Calculated properties

Compound  Symmetry  Case  Method  Result
TaIr7  #225  at T = 300 K  r2SCAN  cubic anharmonic force as a percentage of the harmonic force at classical thermal displacements 14; percentage share of four-phonon interactions in the scattering of heat-conducting phonons 29
C36H36N2Si2  P-1  -  r²SCAN+rVV10  B_0 12 GPa
magnesium stannide (110) (Fm-3m)/calcium fluoride (110) (Fm-3m) junction  -  -  r²SCAN+rVV10 with HSE06 band edges  valence band offset ΔE_v (positive if lower in CaF2) 8.06 eV; conduction band offset ΔE_c (positive if lower in CaF2) -1.39 eV
CoGe  Pnma  -2% biaxial strain in the (010) plane  PBEsol+DMFT  maximum dynamically screened moment of a d shell in the paramagnetic state 0.186 μ_B; largest instantaneous d-shell moment m_inst 1.369 μ_B; effective mass enhancement 1.371
CaScIn  #62  -  r2SCAN  calculated E_g 0.00 eV
Sr3NiRhO6  R-3c  -  r2SCAN  net magnetic moment μ 0.09 μB/atom
NiAuPd3Ag  #187  -  PBEsol  mean atomic volume 14.9 Å^3/atom
NiS2O6F2  P-3  at 300 K  r²SCAN+U+rVV10  cubic anharmonic force as a percentage of the harmonic force at classical thermal displacements 12